Calculations on ZrN [P6₃/mmc] with PET-OMat-S (machine-learned potential) yield a unit cell volume (Z = 2) of 48.61 Å³ and a volume per atom of 12.15 Å³.

With PBEsol, we obtain for wurtzite BP a cell volume V of 46.20 Å³ and a number of atoms in the cell of 4.